DFT results

CuAl (Pmma), on the lattice of AgAl
functional: PET-OMAD-S (machine-learned potential)
highest zone-centre vibration of the computed cell: 193.6 cm⁻¹

spinel MgGa2O4 (Fd-3m, cubic)
functional: MACE-MPA-0+D3(BJ) (machine-learned potential)
highest zone-centre vibration of the computed cell: 674.8 cm⁻¹

ZnHgO2 (C2/c, monoclinic)
functional: AM05
highest zone-centre vibration of the computed cell: 583.0 cm⁻¹

AuCu4InSn2 (Pmm2, orthorhombic)
functional: PET-OMAD-S (machine-learned potential)
highest zone-centre vibration of the computed cell: 251.1 cm⁻¹

CsBeBr3 (Cmc21)
functional: PET-OMAD-S (machine-learned potential)
highest zone-centre vibration of the computed cell: 543.4 cm⁻¹

Au3TaSe4 (Imm2)
functional: PET-OMat-S (machine-learned potential)
remark: doubtful: it relaxed to a cell whose proportions differ from the given one's by over 8%
highest zone-centre vibration of the computed cell: 284.3 cm⁻¹
energy relative to the P-43m order: 92.72 meV/atom

Ba5Sb3P (Cmc21)
functional: PBEsol
highest zone-centre vibration of the computed cell: 250.2 cm⁻¹
energy of mixing from Ba5P4 and Ba5Sb4 in the Cmce structure: 36.63 meV/atom

Ag2HfBr6 (P-31m)
functional: r2SCAN+D3(BJ)
highest zone-centre vibration of the computed cell: 193.8 cm⁻¹

Zn2Hg2SeTe3 (Pmm2, orthorhombic)
functional: HSE06
highest zone-centre vibration of the computed cell: 176.6 cm⁻¹